We ran DFT (r2SCAN) on Ga₄Li₃AsTe₆ in No. 146 and found that its total spin moment per formula unit is 0.00 μB.
When BaLaV₂O₅ (barium lanthanum vanadium oxide) in No. 123 is calculated with hybrid DFT (HSE06) (remark: another spin order may be lower), the total spin moment per formula unit is 4.96 μB.
We ran DFT (r2SCAN) on GaAsO₄ in No. 65 and found that its total spin moment per formula unit is 0.00 μB.
When RaNb₈O₁₄ (radium niobium oxide) in No. 55 is calculated with DFT (r2SCAN), the total spin moment per formula unit is 0.00 μB.
When In₃BrCl₂ in No. 63 is calculated with rev-vdW-DF2, the total spin moment per formula unit is 0.00 μB.
We ran DFT (LDA) on the Mn-V-Fe-Al compound Mn₄VFeAl₂ in No. 123 (remark: another spin order may be lower) and found that its total spin moment per formula unit is 4.91 μB.
We ran DFT (r2SCAN) on Nb₃GaC (niobium gallium carbide) in No. 63 and found that its total spin moment per formula unit is 0.00 μB.
We ran DFT (r2SCAN) on Nd₂PdAs₂ (neodymium palladium arsenide) in No. 194 (remark: 4f moments left out) and found that its total spin moment per formula unit is 0.00 μB.
When Ti₄TaW₅N₁₀ (titanium tantalum tungsten nitride) in No. 8 is calculated with DFT (r2SCAN), the total spin moment per formula unit is 0.00 μB.
We ran r2SCAN+U on NaFeO2 in I-42d and found that its total spin moment per formula unit is 0.00 μB.
When Ag5PO4 in P-1 is calculated with r2SCAN+rVV10, the total spin moment per formula unit is 0.00 μB.
When the Mn-Al compound Mn₃Al in No. 225 is calculated with DFT (PBEsol) (remark: not the ground state), the total spin moment per formula unit is 1.82 μB.
We ran r2SCAN+rVV10 on NaLa₂TaO₆ (sodium lanthanum tantalum oxide) in No. 146 and found that its total spin moment per formula unit is 0.00 μB.
When Magnéli phase V₆O₁₁ is calculated with DFT (r2SCAN), the total spin moment per formula unit is 8.00 μB.
We ran DFT (r2SCAN) on Mo2IrPt in Pmma and found that its total spin moment per formula unit is 0.00 μB.
We ran r2SCAN+rVV10 on RbInSn₂F₆ (rubidium indium tin fluoride) in No. 225 and found that its total spin moment per formula unit is 0.00 μB.
When the Ta-Mn-Fe-Ru compound Ta₂MnFeRu₄ in No. 139 is calculated with DFT (PBEsol) (remark: another spin order may be lower), the total spin moment per formula unit is 7.66 μB.
We ran DFT (r2SCAN) on Mn2PtGe in P4/mmm (remark: other calculations of this phase find no net moment) and found that its total spin moment per formula unit is 7.89 μB.
We ran LDA+U on perovskite RbMnF3 in Pm-3m and found that its total spin moment per formula unit is 0.00 μB.
When the Cr-Fe-Co compound CrFe₄Co in No. 216 is calculated with r2SCAN+rVV10 (remark: another spin order may be lower), the total spin moment per formula unit is 15.29 μB.
When MoReSSe₃ in No. 156 is calculated with rVV10, the total spin moment per formula unit is 0.18 μB.
We ran DFT (r2SCAN) on Cs₂KAlF₆ (cesium potassium aluminum fluoride) in No. 166 and found that its total spin moment per formula unit is 0.00 μB.
When the Th-Pt-In compound ThPtIn in No. 189 is calculated with DFT (r2SCAN), the total spin moment per formula unit is 0.00 μB.
When Sc4SbTe4 in I4/m is calculated with r2SCAN+rVV10, the total spin moment per formula unit is 0.00 μB.
We ran DFT (r2SCAN) on ScAl₃N₃ (scandium aluminum nitride) in No. 156 and found that its total spin moment per formula unit is 0.00 μB.
When rocksalt TiC is calculated with DFT (r2SCAN), the total spin moment per formula unit is 0.00 μB.
When Fe₂MoO₆ (iron molybdenum oxide) in No. 36 is calculated with r2SCAN+U, the total spin moment per formula unit is 0.00 μB.
When BeCsSbAs in No. 139 is calculated with DFT (PBE), the total spin moment per formula unit is 0.00 μB.
When LaPtGe in P63/mmc is calculated with DFT (PBE), the total spin moment per formula unit is 0.00 μB.
When LiF (lithium fluoride) in No. 36 is calculated with hybrid DFT (HSE06), the total spin moment per formula unit is 0.00 μB.
We ran DFT (r2SCAN) on CuMg₃O₄ (copper magnesium oxide) in No. 139 (remark: the magnetic order is undecided) and found that its total spin moment per formula unit is 1.00 μB.
We ran DFT (r2SCAN) on FeTe2 in Pa-3 and found that its total spin moment per formula unit is 0.00 μB.